Mg$_{3}$ZnO$_{4}$ (P-43m) was studied in WC, where its cell volume V equals 96.99 Å³, its number of formula units Z equals 1 and its volume per atom equals 12.12 Å³.

Within AM05, Hf2FeCu (P4/mmm) is found to have a cell volume V (Z = 1) of 62.27 Å³.

Within r²SCAN, stolzite (lead tungsten oxide) is found to have a cell volume V (24 atoms) of 361.4 Å³.

Within HISS+SOC, V$_{2}$NSb (P6$_{3}$/mmc) is found to have a cell volume V of 106.3 Å³, a number of formula units Z of 2 and a volume per atom of 13.29 Å³.

Within PET-MAD-S 1.6 (machine-learned potential), NbPd$_{2}$Au (R-3m) is found to have a cell volume V (hexagonal axes, Z = 3) of 198.9 Å³.

Within r²SCAN, ordered Cs$_{0.5}$Rb$_{0.5}$NaSe (P4mm) is found to have a cell volume V (6 atoms) of 194.5 Å³.

Within PET-MAD-S 1.6 (machine-learned potential), NaAgPo (P4/nmm) is found to have a cell volume V (Z = 2) of 164.2 Å³ and a volume per atom of 27.36 Å³.

Ca2OTe (P4/nmm) was studied in r²SCAN, where its cell volume V (8 atoms) equals 183.4 Å³.

Li2LaRhO4 (P2/m) was studied in SevenNet-l3i5 (machine-learned potential), where its cell volume V equals 96.68 Å³ and its number of atoms in the cell equals 8.

Within r²SCAN, NaZnHf$_{2}$F$_{11}$ (C2/m) is found to have a cell volume V (30 atoms) of 420.6 Å³.

WMoSe$_{4}$ (Pmmn) was studied in CHGNet 0.3.0+D3(BJ) (machine-learned potential), where its cell volume V equals 238.7 Å³ and its number of formula units Z equals 2.

Within GGA-PBEsol, delafossite AgScO2 (R-3m) is found to have a cell volume V (hexagonal axes, 12 atoms) of 162.3 Å³.